crystal & functional & remark & result \\
\hline
Pm-3m Ti3InN(100) on Pm-3m BaZrO3(100) & r2SCAN+rVV10 with HSE06 band edges & this method failed a lab check: a barrier's change between two metals on one substrate & n-SBH 0.765 eV; p-SBH 3.91 eV \\
AlN(000-1) contacted by ZrW2 & r2SCAN with HSE06 band edges & this method failed its lab check & n-SBH 1.23 eV; p-SBH 4.37 eV \\
P63/mmc Tl(10-10) on Fm-3m LiF(100) & r2SCAN+rVV10 with HSE06 band edges & this method failed a lab check: a barrier's change between two metals on one substrate & n-SBH 5.61 eV; p-SBH 6.24 eV \\
Au(001) in contact with LaAlO3(11−20) & r2SCAN+rVV10 with HSE06 band edges & - & n-SBH 1.91 eV \\